First-principles data

## InGaN2 in No. 31
PET-OMat-S (machine-learned potential) results
unit cell volume: 110.3 Å³
number of formula units Z: 2